Computed values

r2SCAN predicts that RaBa2HfO5 in Immm has a crystal density of 7.68 g/cm^3 and a cohesive energy of 6.10 eV atom⁻¹. r2SCAN gives Mg2CoRhSb2 in Ibam a bulk modulus of 84 GPa.